DFT results

## intermetallic LiCaIn<sub>2</sub> [F-43m, no. 216]
PW91 results
cell volume V (16 atoms): 393.2 Å³

## intermetallic ThPb<sub>3</sub> [Pm-3m, no. 221]
r²SCAN results
volume of the unit cell (Z = 1): 117.3 Å³

## rock-salt SnTe [Fm-3m]
r²SCAN results
unit cell volume: 258.4 Å³
number of atoms in the cell: 8

## intermetallic GaAlBi<sub>2</sub> [P-4m2, no. 115]
PBE results
unit cell volume: 133.9 Å³
number of formula units Z: 1

## Tl<sub>3</sub>In<sub>3</sub>Se<sub>2</sub>S<sub>4</sub> [R-3m, no. 166]
r²SCAN results
conventional cell volume (hexagonal axes): 906.5 Å³
number of formula units Z: 3

## cesium mercury chloride (CsHgCl<sub>3</sub>) [P6<sub>3</sub>/mmc, no. 194]
r²SCAN results
unit-cell volume (10 atoms): 314.3 Å³

## copper indium aluminum oxide (Cu<sub>2</sub>InAlO<sub>4</sub>) [P-3m1, no. 164]
PBE results
cell volume: 97.77 Å³
number of atoms in the cell: 8

## Nb2Mn3Ge [R-3m]
BLYP results
unit cell volume (hexagonal axes): 260.6 Å³
number of atoms in the cell: 18
volume per atom: 14.48 Å³

## Cr3Ge [Pm-3n]
mBEEF results
unit cell volume (8 atoms): 91.23 Å³

## hafnium thorium fluoride (HfThF<sub>8</sub>) [I-4m2, no. 119]
PET-MAD-S 1.6 (machine-learned potential) results
unit cell volume (20 atoms): 272.7 Å³
volume per atom: 13.64 Å³

## FeNiSi4 [P4/mmm]
r²SCAN results
unit-cell volume (6 atoms): 76.50 Å³

## calcium iridium silicide (CaIr<sub>5</sub>Si<sub>3</sub>) [Pnma, no. 62]
r²SCAN results
cell volume V (Z = 4): 547.6 Å³
volume per atom: 15.21 Å³

## Y6As3P2Te [C2/m]
r²SCAN results
volume of the conventional unit cell: 595.4 Å³
number of atoms in the cell: 24
volume per atom: 24.81 Å³

## Ag4Se [P-6]
r²SCAN+rVV10 results
conventional cell volume (5 atoms): 98.90 Å³

## HfTiFe<sub>2</sub>Ir<sub>2</sub>Al<sub>2</sub> [P-4m2, no. 115]
r²SCAN results
conventional cell volume (8 atoms): 110.6 Å³

## titanium tantalum silicide (Ti<sub>3</sub>TaSi<sub>4</sub>) [Pmmm, no. 47]
PBE results
volume of the unit cell: 120.6 Å³
number of atoms in the cell: 8

## calcium cobalt indium oxide (Ca<sub>24</sub>Co<sub>5</sub>InO<sub>36</sub>) [P-3, no. 147]
HSE06 results
unit cell volume (Z = 1): 813.8 Å³

## intermetallic Mn<sub>5</sub>Fe [Amm2, no. 38]
SevenNet-0 (machine-learned potential) results
unit cell volume: 129.3 Å³
number of formula units Z: 2

## thorium phosphide (ThP<sub>2</sub>) [Pnma, no. 62]
r²SCAN results
unit-cell volume: 253.7 Å³
number of formula units Z: 4

## BP (boron phosphide) [Fmm2, no. 42]
LDA results
volume of the unit cell: 128.7 Å³
number of atoms in the cell: 8

## lithium bismuth gallium oxide (Li<sub>7</sub>BiGa<sub>4</sub>O<sub>12</sub>) [Pmn2<sub>1</sub>, no. 31]
r²SCAN+rVV10 results
cell volume: 519.8 Å³
number of atoms in the cell: 48

## PbZnSSe [Pmm2, no. 25]
PBE results
conventional cell volume: 106.5 Å³
number of formula units Z: 1
volume per atom: 26.61 Å³

## intermetallic Ag<sub>4</sub>Ga<sub>2</sub>Al<sub>3</sub> [P3m1, no. 156]
r²SCAN results
volume of the conventional unit cell (9 atoms): 152.5 Å³

## antifluorite Mg2Sn [Fm-3m]
PBE results
unit cell volume (Z = 4): 315.9 Å³